HSE06 gives trigonal RuTiCl6 [P31m] a theoretical least direct gap of 2.31 eV and a theoretical band gap with spin-orbit coupling of 2.23 eV.